Task: estimate the HSE06 hybrid DFT result for substitutional S on the Hf site in melt-quenched amorphous O0.6667Hf0.3333 (site average) (remark: this method missed its lab check; a learned potential made the glass; only 3 of 6 sites gave a value).
Answer: Et − EV, vertical transition 0 → +1 0.23 eV and EC − Et, vertical transition 0 → +1 5.31 eV

Task: estimate the r2SCAN+rVV10 result for ClN2S3 (C2/m).
Answer: calculated VBM–CBM gap 1.3 eV